{"compound": "MnP-type nickel monosilicide", "method": "LDA", "cell volume V [Å³]": 92.08, "number of formula units Z": 4, "volume per atom [Å³]": 11.51}
{"compound": "CdPt₂Sb", "space_group": "Pbcm, No. 57", "method": "r2SCAN+rVV10", "cell volume V [Å³]": 322.2, "number of formula units Z": 4}
{"compound": "silver gallium ditelluride", "space_group": "Ama2, No. 40", "method": "GGA-PBEsol", "cell volume V [Å³]": 961.0, "number of formula units Z": 8}
{"compound": "NbTa₄Ge₃", "space_group": "I4/mcm, No. 140", "method": "r²SCAN", "cell volume V (Z = 4) [Å³]": 529.9, "volume per atom [Å³]": 16.56}